First-principles data

We ran r2SCAN on MgRh6As4 (P-6m2) and found that its E_form is -0.57 eV atom⁻¹. We ran RPA@r2SCAN on KSrP (F-43m) and found that its E_form is -0.80 eV atom⁻¹. We ran r2SCAN on ZnTiAs2O6 (Cm) and found that its E_form is -1.91 eV atom⁻¹. When YNiCu3 (Cmcm) is calculated with r2SCAN, the E_form is -0.15 eV atom⁻¹.